Simulation summary

| Compound | Symmetry | Functional | Remark | Result |
|---|---|---|---|---|
| In7Sn | Fm-3m | r2SCAN | elastically unstable | density ρ 7.28 g/cm³ |
| ErNi3Al9 | R32 | r2SCAN | - | density ρ 4.75 g/cm³; decomposition energy ΔE_d (compound minus competing phases) -26 meV atom⁻¹; total density of states (TDOS) at E_F 0.17 per eV per atom |
| cubic YFe5O8 | F-43m, no. 216 | r2SCAN | - | density ρ 5.17 g/cm³; decomposition energy ΔE_d (compound minus competing phases) 119 meV atom⁻¹; cohesive energy (E_coh) 5.50 eV per atom; total density of states (TDOS) at E_F 0.51 per eV per atom |
| orthorhombic NaMgCuSi | Pmn2_1, no. 31 | r2SCAN | - | density ρ 2.82 g/cm³; decomposition energy ΔE_d (compound minus competing phases) 200 meV atom⁻¹; cohesive energy (E_coh) 2.80 eV per atom; total density of states (TDOS) at E_F 0.25 per eV per atom |
| orthorhombic SrAgAu2Ge | Imm2, no. 44 | r2SCAN | - | density ρ 9.89 g/cm³ |
| hexagonal Zr5Sn3C | P6_3/mcm, no. 193 | r2SCAN | - | density ρ 7.51 g/cm³; decomposition energy ΔE_d (compound minus competing phases) -21 meV atom⁻¹; cohesive energy (E_coh) 5.86 eV per atom; total density of states (TDOS) at E_F 0.64 per eV per atom |
| AlIn2P3 | P6322 | r2SCAN | - | density ρ 4.958 g/cm³; average nearest-neighbor distance 2.678 angstrom; lattice constant a 6.534 angstrom; c lattice constant 6.332 angstrom; average distance from Al to its 6 nearest neighbors 2.663 angstrom; average distance from In to its 6 nearest neighbors 2.708 angstrom |
| orthorhombic SrMgAg | Pnma, no. 62 | r2SCAN | - | density ρ 4.37 g/cm³; decomposition energy ΔE_d (compound minus competing phases) -4 meV atom⁻¹; cohesive energy (E_coh) 2.36 eV per atom; total density of states (TDOS) at E_F 0.57 per eV per atom |